Task: estimate the PBEsol result for Ba$_4$Pt [Pm-3m, No. 221].
Answer: cell volume (Z = 1) 242.0 Å³ and volume per atom 48.40 Å³

Q: What does PBEsol give for MgZnO$_2$ [Cm, No. 8]?
A: The volume of the unit cell is 189.6 Å³, the number of formula units Z is 4 and the volume per atom is 11.85 Å³.

Q: What does r2SCAN give for Cu$_{12}$GaSi$_3$ [P4/mmm, No. 123]?
A: The unit cell volume is 188.0 Å³ and the number of atoms in the cell is 16.

Q: What does r2SCAN give for Cd$_2$HgSeTeS [C2, No. 5]?
A: The unit cell volume (Z = 4) is 713.8 Å³.

Q: What does PBEsol give for Y$_2$LuZn$_6$Al$_6$ [Fmmm, No. 69]?
A: The unit cell volume is 1060 Å³ and the number of formula units Z is 4.

Task: estimate the SevenNet-l3i5 (machine-learned potential) result for Ce$_2$Co$_2$SiGeH$_2$ [P4mm, No. 99].
Answer: unit cell volume 117.8 Å³, number of atoms in the cell 8 and volume per atom 14.72 Å³

Q: What does HSE06 give for PtSeO$_4$ [Cmcm, No. 63]?
A: The volume of the unit cell (24 atoms) is 286.1 Å³.

Q: What does rev-vdW-DF2 give for Sn$_4$S$_3$Te$_5$ [Pm, No. 6]?
A: The unit cell volume is 339.8 Å³ and the number of atoms in the cell is 12.

Q: What does PET-OMAD-S (machine-learned potential) give for Sn$_2$SbI [P-6m2, No. 187]?
A: The volume of the conventional unit cell (Z = 1) is 130.8 Å³ and the volume per atom is 32.69 Å³.

Task: estimate the r2SCAN result for GdNiSn$_2$ [Pnma, No. 62].
Answer: volume of the conventional unit cell 1053 Å³ and number of formula units Z 12

Q: What does r2SCAN give for ScTlGeBr6 [#149]?
A: The volume of the unit cell is 311.0 Å³ and the number of atoms in the cell is 9.

Task: estimate the r2SCAN result for K$_3$VO$_2$S$_2$ [P2$_1$/c, No. 14].
Answer: volume of the unit cell (32 atoms) 761.3 Å³ and volume per atom 23.79 Å³

Task: estimate the LDA result for TaNi$_2$Si$_2$ [I4/mmm, No. 139].
Answer: cell volume 123.3 Å³, number of atoms in the cell 10 and volume per atom 12.33 Å³

Q: What does mBEEF give for LaPtP [P6$_3$/mmc, No. 194]?
A: The conventional cell volume is 124.8 Å³ and the number of atoms in the cell is 6.

Task: estimate the r2SCAN result for Zr$_2$AlN$_3$ [Immm, No. 71].
Answer: volume of the unit cell (Z = 2) 131.9 Å³ and volume per atom 10.99 Å³

Q: What does EAM (force field) give for Co$_2$Pt$_3$NiAu$_2$ [P-1, No. 2] (remark: doubtful: it relaxed to a cell whose proportions differ from the given one's by over 8%)?
A: The cell volume (8 atoms) is 109.7 Å³.